According to PBEsol, rock-salt barium monoxide has a conventional cell volume (Z = 4) of 167.5 Å³ and a volume per atom of 20.93 Å³.
According to r2SCAN, triclinic Cu-Au-Al compound Cu₅Au₄Al (P-1) has a conventional cell volume (Z = 1) of 142.1 Å³ and a volume per atom of 14.21 Å³.
At the PBEsol level, tetragonal CsRbPdH₄ (cesium rubidium palladium hydride) (P-4n2) shows a conventional cell volume of 308.4 Å³, a number of atoms in the cell of 14 and a volume per atom of 22.03 Å³.
At the r2SCAN level, orthorhombic LiNd₄AlO₈ (lithium neodymium aluminum oxide) (Cmmm) shows a conventional cell volume (Z = 2) of 343.0 Å³.
At the r²SCAN+rVV10 level, LaZn3As3 (P63/m) shows a conventional cell volume (14 atoms) of 342.2 Å³.
According to HSE06, triclinic CsGeTaS₅ (P-1) has a conventional cell volume of 463.0 Å³ and a number of atoms in the cell of 16.
According to r²SCAN+rVV10, tetragonal lead monoxide (P4/nmm) has a conventional cell volume of 73.75 Å³, a number of formula units Z of 2 and a volume per atom of 18.44 Å³.
According to HSE06, orthorhombic Zr-Nb compound ZrNb (Pmm2) has a conventional cell volume (8 atoms) of 162.7 Å³ and a volume per atom of 20.33 Å³.
At the r2SCAN level, orthorhombic Fe₃MnB₂ (iron manganese boride) (Fmm2) shows a conventional cell volume (Z = 4) of 224.1 Å³.
According to r2SCAN, orthorhombic NaSiNS (Pca2₁) has a conventional cell volume (Z = 4) of 245.9 Å³.
At the r2SCAN level, monoclinic Pd-Cu-Ag-Au compound PdCuAgAu₅ (C2/c) shows a conventional cell volume (Z = 4) of 527.8 Å³ and a volume per atom of 16.49 Å³.
At the r2SCAN level, triclinic Sc₁₇TiIr₆O₃₆ (scandium titanium iridium oxide) (P1) shows a conventional cell volume (Z = 1) of 700.8 Å³ and a volume per atom of 11.68 Å³.
At the HISS level, AgGa2AsS2 (I-4m2) shows a conventional cell volume (12 atoms) of 262.8 Å³.
At the PBEsol level, monoclinic Fe-Ni compound Fe₂Ni (C2/m) shows a conventional cell volume of 130.3 Å³ and a number of atoms in the cell of 12.
At the r²SCAN+rVV10 level, hexagonal ZnPbGe₄N₂ (P-6m2) shows a conventional cell volume of 140.8 Å³, a number of atoms in the cell of 8 and a volume per atom of 17.59 Å³.
At the PBE level, hexagonal NdIrAuSi₃ (neodymium iridium gold silicide) (P-6m2) shows a conventional cell volume of 105.3 Å³ and a number of atoms in the cell of 6.